Calculated properties

Formula & Symmetry & Theory & Unit cell volume [Å³] & Number of formula units Z \\
\hline
TaRhCu₂Ni₂ & Imm2, no. 44 & MACE-MPA-0 (machine-learned potential) & 151.0 & 2 \\